Computed values

| Crystal | Space group | System | Functional | Result |
|---|---|---|---|---|
| inverse perovskite Ba3GeO | Pnma | O 1s core electrons | HSE | binding energy EB (E_VBM = 0) 528.42 eV |
| Sr2ScAlS5 | Cmc2_1 | Al 2p core electrons, reference: aluminium, in space group 225 | r²SCAN | binding energy EB (E_VBM = 0) 72.95 eV; core-electron binding energy shift (ΔCEBE) 0.25 eV; core-level shift excluding final-state screening -1.02 eV; final-state contribution to the CLS 1.28 eV |